Simulation summary

Zr3Se2S4 (No. 2), 2D sheet, layer count 1 by PET-MAD-S 1.6+D3(BJ) (machine-learned potential) => cleavage energy 0.34 J/m²
ScCu2 (No. 74) by a learned potential, quasi-harmonic to first order, on a structure that the potential relaxed and DFT didn't => mean linear thermal expansion at 300 K by a learned potential 13.7 10⁻⁶/K, mean Grüneisen parameter at 300 K by a learned potential 1.64, thermal pressure coefficient at 300 K by a learned potential 4.15 MPa/K, thermal expansion along a at 300 K by a learned potential 2.6 10⁻⁶/K, thermal expansion along b at 300 K by a learned potential 20.2 10⁻⁶/K, thermal expansion along c at 300 K by a learned potential 18.4 10⁻⁶/K
NaRuB2O6 (P21) by DFT (r2SCAN) => energy of formation -1.97 eV per atom
ordered In0.5Sc0.5N (No. 156), at a pressure of 12 GPa by DFT-PBEsol => lattice constant a 3.645 Å, lattice constant c 4.537 Å, density 5.972 g/cm³, mean distance to the nearest neighbour 2.105 Å, shortest distance from N to its first shell of neighbours 2.105 Å, longest distance from N to its first shell of neighbours 2.268 Å